At the Boltzmann equation in r²SCAN+U level, CuAl2O4 (space group I41/amd, tetragonal) shows a share of the lattice thermal conductivity that is tunnelling between modes at 300 K by the Boltzmann equation in r2SCAN+U of 12.60 % and a mean width of the phonons, as a share of their frequency, in r2SCAN+U at 300 K of 2.6 %.
At the Boltzmann equation in r²SCAN+U level, CoTi2O5 (space group Cmcm, orthorhombic) shows a share of the lattice thermal conductivity that is tunnelling between modes at 300 K by the Boltzmann equation in r2SCAN+U of 7.51 % and a mean width of the phonons, as a share of their frequency, in r2SCAN+U at 300 K of 3.0 %.
At the Boltzmann equation in r²SCAN+U level, tetragonal CuCr2O4 (space group I41/amd, tetragonal) shows a share of the lattice thermal conductivity that is tunnelling between modes at 300 K by the Boltzmann equation in r2SCAN+U of 7.75 % and a mean width of the phonons, as a share of their frequency, at 300 K by the Boltzmann equation in r2SCAN+U of 2.56 %.